* VMn2Sn [Fm-3m]: DFT (r2SCAN) (remark: doubtful) unit cell volume (Z = 4) 256.1 Å³
* Mg2InBi [P4/mmm]: HSE12s unit cell volume 100.3 Å³, number of formula units Z 1
* LaRuIrP2 [P4/nmm]: DFT (r2SCAN) unit cell volume (Z = 2) 169.8 Å³, volume per atom 16.98 Å³
* Bi2N [R-3m]: r2SCAN+D3(BJ) unit cell volume (hexagonal axes, 18 atoms) 385.6 Å³
* CdSnGePAs [P1]: DFT (LDA) unit cell volume (5 atoms) 114.7 Å³, volume per atom 22.95 Å³
* Hf3ZnO [Cmcm]: r2SCAN+D3(BJ)-ATM unit cell volume 321.0 Å³, number of formula units Z 4
* AuInTe2 [P1]: r2SCAN+SOC unit cell volume 260.3 Å³, number of atoms in the cell 8
* Sc2InN3 [P-3m1]: PET-MAD-S 1.6 (machine-learned potential) unit cell volume (Z = 1) 70.17 Å³, volume per atom 11.70 Å³
* MnSiN2 [Pna21]: DFT (r2SCAN) unit cell volume (16 atoms) 171.4 Å³, volume per atom 10.71 Å³
* Ga5PAs2Sb2 [Cm]: DFT (PBEsol) unit cell volume (20 atoms) 485.7 Å³, volume per atom 24.28 Å³
* LuTaO4 [I-4m2]: DFT (LDA) unit cell volume 165.1 Å³, number of formula units Z 2
* Nd2Ti2O7 [P21]: HSEsol unit cell volume 528.9 Å³, number of formula units Z 4
* Ni2TaAl [P63/mmc]: DFT (r2SCAN) unit cell volume 106.4 Å³, number of formula units Z 2
* Ba11Sr4LuO16 [I4/mmm]: r2SCAN0 unit cell volume 1240 Å³, number of atoms in the cell 64
* ordered Sn0.125Ge0.875 [I-42m]: DFT (r2SCAN) unit cell volume (16 atoms) 388.1 Å³
* fluorite-type SrCl2 [Fm-3m]: PBE+D3(BJ) unit cell volume 336.4 Å³, number of atoms in the cell 12